Computed values

KAsBr₄ (C2/c, No. 15) by r2SCAN+rVV10 → unit-cell volume (24 atoms) 771.6 Å³
SrAg₄Zn (P6̄m2, No. 187) by r²SCAN → cell volume 126.5 Å³, number of atoms in the cell 6, volume per atom 21.08 Å³
TaCO₄ (Cmmm, No. 65) by r2SCAN+rVV10 → conventional cell volume 362.9 Å³, number of formula units Z 4
Li2AgP (P63/mmc) by HSE → conventional cell volume 124.5 Å³, number of atoms in the cell 8
TmSc₂Bi (Cmcm, No. 63) by r²SCAN → conventional cell volume 417.0 Å³, number of atoms in the cell 16
Cr₂FeRuN (P4/mmm, No. 123) by SevenNet-l3i5 (machine-learned potential) → unit cell volume (5 atoms) 54.73 Å³, volume per atom 10.95 Å³
Ti₃Ir₂PtBe₆ (Immm, No. 71) by r²SCAN → unit-cell volume 273.6 Å³, number of atoms in the cell 24
Cr₃B₄ (Immm, No. 71) by GGA-PBE → unit cell volume 111.6 Å³, number of formula units Z 2, volume per atom 7.970 Å³
Tl₂YInBr₆ (R3, No. 146) by r2SCAN+rVV10 → unit-cell volume (hexagonal axes) 1063 Å³, number of atoms in the cell 30
CaHF (P4₂22, No. 93) by r²SCAN → cell volume 160.8 Å³, number of formula units Z 4
Sc2B3N5 (Imm2) by r²SCAN → volume of the unit cell (Z = 2) 164.9 Å³
SrHgO₂ (Pnma, No. 62) by PET-OMat-S (machine-learned potential) → unit cell volume 263.5 Å³, number of atoms in the cell 16, volume per atom 16.47 Å³
ordered Mg₀.₅Zn₀.₅BeS₂ (P4̄2m, No. 111) by SOGGA → conventional cell volume (8 atoms) 137.4 Å³
Zr₂SO₃ (Pmn2₁, No. 31) by GGA-PBEsol → volume of the unit cell 141.5 Å³, number of formula units Z 2
Mn3NiZnGa (P3m1) by GGA-PBE → unit-cell volume 78.96 Å³, number of formula units Z 1
SrCePd₂Sn₄ (Amm2, No. 38) by r²SCAN → volume of the unit cell (16 atoms) 409.9 Å³
MoGe (P4/nmm, No. 129) by r²SCAN → unit cell volume 60.60 Å³, number of atoms in the cell 4
VWFe₄ (F4̄3m, No. 216) by PET-OMat-S (machine-learned potential) → volume of the conventional unit cell (24 atoms) 289.5 Å³, volume per atom 12.06 Å³
MnW₁₂Mo₁₁O₄₈ (Cmmm, No. 65) by r2SCAN+U → unit cell volume 1691 Å³, number of atoms in the cell 144
Ba₂PtAuSb₂ (P6̄m2, No. 187) by r2SCAN+rVV10 → unit cell volume (Z = 1) 180.5 Å³
1T-TiTe₂ (P3̄m1, No. 164) by vdW-DF3-opt1 → cell volume V 78.34 Å³, number of formula units Z 1
OsBr₆Cl₂ (P2₁/c, No. 14) by r2SCAN+rVV10 → cell volume (Z = 2) 515.2 Å³
MoNbS₂Se₂ (P6̄m2, No. 187) by rVV10 → unit-cell volume (Z = 1) 123.9 Å³
Fr₄SeCl₂ (Cmmm, No. 65) by r2SCAN+rVV10 → unit cell volume 705.0 Å³, number of atoms in the cell 14